{"compound": "ZrO (101)", "space_group": "No. 12", "method": "r2SCAN", "surface energy per unit area [J m⁻²]": 1.28}
{"compound": "Ir6BeGa4Al (10-2)", "space_group": "No. 4", "method": "r2SCAN", "surface energy per unit area [J m⁻²]": 1.97}
{"compound": "HfB4O8 (011)", "space_group": "No. 62", "method": "r2SCAN", "surface energy per unit area [J m⁻²]": 0.79}
{"compound": "LaZnRhGe2 (100)", "space_group": "No. 119", "system": "thickness t = 4.2 Å", "method": "HSE06", "remark": "doubtful: it includes the strain energy of another functional's geometry", "surface energy per unit area [J m⁻²]": 1.21}
{"compound": "ScMgAl2 (10-11)", "space_group": "No. 156", "method": "r²SCAN+rVV10", "surface energy per unit area [J m⁻²]": 1.29}
{"compound": "MnFeSi (10-10)", "space_group": "No. 189", "system": "top layer Mn, then Si", "method": "r2SCAN", "surface energy per unit area [J m⁻²]": 2.27}
{"compound": "Ca2Al2SiO7 (10-1)", "space_group": "No. 4", "system": "top layer O, then AlO", "method": "r2SCAN", "surface energy per unit area [J m⁻²]": 1.23}
{"compound": "hP12-WB2 (10-12)", "system": "top layer W, then B", "method": "r2SCAN", "surface energy per unit area [J m⁻²]": 2.44}
{"compound": "SmScSeS2 (110)", "space_group": "No. 33", "method": "r2SCAN", "surface energy per unit area [J m⁻²]": 0.74}
{"compound": "K2NaAlO3", "space_group": "Cmme", "system": "(111) surface", "method": "r2SCAN", "surface energy per unit area [J m⁻²]": 0.71}
{"compound": "Ca10Al6Ge9 (01-12)", "space_group": "No. 166", "system": "top layer Al, then Ge", "method": "r2SCAN", "surface energy per unit area [J m⁻²]": 0.91}
{"compound": "Cr3Rh7 (100)", "space_group": "No. 12", "system": "thickness t = 13.2 Å", "method": "PBEsol", "remark": "not the ground state", "surface energy per unit area [J m⁻²]": 2.79}
{"compound": "TbOsB2 (011)", "space_group": "No. 62", "method": "r2SCAN", "surface energy per unit area [J m⁻²]": 2.09}
{"compound": "La2Pd6Al (10-10)", "space_group": "No. 164", "system": "thickness t = 19.8 Å", "method": "r²SCAN+SOC", "remark": "doubtful: it includes the strain energy of another functional's geometry", "surface energy per unit area [J m⁻²]": 1.34}
{"compound": "W3MoTe12O48", "space_group": "P-1", "system": "(111) surface", "method": "r2SCAN", "remark": "may be polar", "surface energy per unit area [J m⁻²]": 1.30}
{"compound": "Sn6SiO8", "space_group": "F-43m", "system": "(110) surface", "method": "r2SCAN", "surface energy per unit area [J m⁻²]": 0.44}